Crystal; Symmetry; System; Functional; Remark; Result
VBr3; C2/m; no spin; r2SCAN+D3(BJ); -; average volume per atom 25.1 A^3/atom
Bi6 Ca1 Pd6; Immm; -; DFT (r2SCAN); -; Fermi-level DOS including spin-orbit effects 0.47 per eV per atom
Mn1 Pt1 Rh1 Sc1; F-43m; -; DFT (PBEsol); -; net spin moment 1.16 μB/atom
Al6 Cu2 Pt1; Immm; -; DFT (r2SCAN); -; "wavelength at the reflectance minimum 510 nm; reflectivity at the dip 26 %"
C4H5NO4S; P-1; +2% equibiaxial strain in (100); r2SCAN+D3(BJ); -; "longest H–neighbour distance in the first coordination sphere 1.092 Å; perpendicular strain ε_⊥ along the (100) normal -2.206 %"
B2 Ca1 La1 Ni8; P6/mmm; -; DFT (r2SCAN); -; ρλ product along the least favorable axis 41.6 ×10⁻¹⁶ Ω m²
Zr2Ni3Si5; Ibam; -; DFT (r2SCAN); -; "ε″ (interband, 3 eV) 17; ε″ (interband, 5 eV) 12"
Al1 Mg1 Zr2; I4/mmm; -; DFT (PBEsol); -; "electronic density of states near the Fermi level (within about 0.2 eV) 0.916 states/eV per atom; avg. Fermi velocity v_F 3.757 10⁵ m/s; polycrystalline shear modulus in the Voigt-Reuss-Hill approximation 38.53 GPa; Young's modulus E in the Hill approximation 101.0 GPa; elastic stiffness constant C11 134.9 GPa; elastic stiffness constant C12 63.36 GPa"
Mg1 Mn1 O4 V1; C2221; -; r2SCAN+U; -; "hole effective mass along the c axis 34 m_e; hole effective mass along b 38 m_e"
LaInTe2; Amm2; holes; r2SCAN + SOC; The undoped crystal's own electrons and holes change the coefficient by 10 μV/K or more up to 10¹⁹ per cm³ at 600 K and up to 10²⁰ at 900 K, and the second set's often at heavier doping and lower temperature too. Those values, of which some even have their sign reversed, hang on the gap, and on giving electrons and holes the same relaxation time. r2SCAN usually makes a gap too narrow. HSE06 gives these bands a gap of 0.41 eV; "maximum PF/τ at 300 K with a Seebeck coefficient of at least 100 μV/K in magnitude 6.8 ×10¹⁰ W/(m K² s); maximum PF/τ at 600 K with a Seebeck coefficient of at least 100 μV/K in magnitude 17 ×10¹⁰ W/(m K² s); maximum PF/τ at 900 K with a Seebeck coefficient of at least 100 μV/K in magnitude 40 ×10¹⁰ W/(m K² s)"
Ge1 S3 Ta1(001); Pnma; outermost layer S (out of TaS2), subsurface Ge, S, TaS (out of TaS2) and TaS2; r2SCAN+rVV10; -; surface energy 0.18 J/m^2
Ag1 Al1 Cr4 Te8; F-43m; -; r2SCAN+rVV10; -; average volume per atom 26.8 A^3/atom
Ba1 P4 Te2(101); Pnma; -; r2SCAN+rVV10; -; valence band maximum below the vacuum level 4.75 eV
Ni1 Pd2 Ru1 Si4; Pm; uniaxial [010] strain of +1%; r2SCAN-L; -; electronic density of states near the Fermi level (within about 0.2 eV) 0.252 states/eV per atom
RhIrAsO6; P-31c; -; DFT (r2SCAN); -; total spin mag. moment incl. SO coupling 0.48 μB per formula unit
Cu3 S1 Se3 Ta1; R3m; -; DFT (r2SCAN); -; "NLO coefficient d_powder 7.47 pm/V; maximum SHG coefficient d for parallel pump and harmonic polarizations 10.2 pm/V; Miller δ 0.047 pm/V"